DFT results

Sr6Ca3Ir (Cmcm) | r2SCAN | states at the Fermi level: 0.84 per eV per atom
Heusler Rh2MnSi | r2SCAN | states at the Fermi level: 0.27 per eV per atom
TaMn2Pt9 (P4/mmm) | r2SCAN | states at the Fermi level: 0.71 per eV per atom
NiCu2Zn2 (Cmmm) | r2SCAN | states at the Fermi level: 0.26 per eV per atom
CuAu3Zn8 (Fmmm) | r2SCAN | states at the Fermi level: 0.31 per eV per atom
Sc5Ga2Te (I4/mcm) | r2SCAN | states at the Fermi level: 0.72 per eV per atom
Ti2Rh3Sn (P-3m1) | r2SCAN | states at the Fermi level: 0.73 per eV per atom
Mg3Rh2Ga (Fd-3m) | r2SCAN | states at the Fermi level: 0.34 per eV per atom
ordered Nb2Sn0.5Ge0.5C (P-6m2) | r2SCAN | states at the Fermi level: 0.49 per eV per atom
RbHg2F8 (P-1) | r2SCAN | states at the Fermi level: 0.36 per eV per atom
Ti3NbIr (P-1) | r2SCAN | states at the Fermi level: 1.02 per eV per atom
Ti2GeN (P63/mmc) | r2SCAN | states at the Fermi level: 0.50 per eV per atom
CaCoGa6 (P4/mmm) | r2SCAN | states at the Fermi level: 0.35 per eV per atom
rock-salt TmAs (Fm-3m) | r2SCAN | states at the Fermi level: 0.080 per eV per atom
Ti10GeBi6 (P-31m) | r2SCAN | states at the Fermi level: 0.65 per eV per atom
Hf4C2Sb (Cmcm) | r2SCAN | states at the Fermi level: 0.26 per eV per atom